Computed values

* rhombohedral Rh4TaScLi2 [#166]: PET-OMat-S (machine-learned potential) volume of the conventional unit cell (hexagonal axes, Z = 3) 351.0 Å³